Calculated properties

DFT-r2SCAN gives orthorhombic Y3Al3Sn2 (Cmcm) an energy above hull of 104 meV/atom, a cohesive energy of 4.26 eV/atom, a states at Fermi level of 0.49 per eV per atom, an unenhanced Sommerfeld coefficient of 9.20 mJ/(mol K²), a density of 5.13 g/cm³ and a formation energy with spin-orbit coupling of -0.557 eV/atom.
DFT-r2SCAN gives orthorhombic ScAlSn (Cmcm) an energy above hull of 103 meV/atom, a cohesive energy of 4.05 eV/atom, a states at Fermi level of 0.38 per eV per atom, an unenhanced Sommerfeld coefficient of 2.67 mJ/(mol K²), a density of 4.98 g/cm³ and a formation energy with spin-orbit coupling of -0.425 eV/atom.